DFT (PBEsol) run on zinc-blende ZnS (F-43m), -3% biaxial strain in the (001) plane finished: CBM effective mass = 0.17 m_0 [observed: unstrained ZnS (cubic, F-43m): electron mass = 0.34 m_e]
DFT (PBEsol) run on cubic ordered Sr0.75Ca0.25S (#221) finished: CBM effective mass = 0.40 m_0
DFT (PBE) run on antifluorite Li2Te, uniaxial strain ∥ [111]: -1.2% finished: CBM effective mass = 0.36 m_0
GFN1-xTB (tight binding) run on 24R-SiC (R3m), +2% biaxial strain in the (0001) plane finished: CBM effective mass = 0.61 m_0 [observed: unstrained SiC (phase not stated): electron mass = 0.6 m_e]
DFT (PBEsol) run on NaNCO (R3m), +0.75% biaxial strain in the (0001) plane finished: CBM effective mass = 0.65 m_0
GLLB-SC run on hexagonal ZnTe (#186), 3 GPa (remark: doubtful: the result may have an error that comes from the set-up or the analysis) finished: CBM effective mass = 0.15 m_0 [observed: ZnTe (F-43m) at ambient pressure: electron mass = 0.12 m_e (weighted average over directions)]
DFT (PBEsol) run on trigonal InGa5N6 (#156), +3% (0001) biaxial strain finished: CBM effective mass = 0.11 m_0
DFT (r2SCAN) run on orthorhombic Cd3O2S (#36) finished: CBM effective mass = 0.13 m_0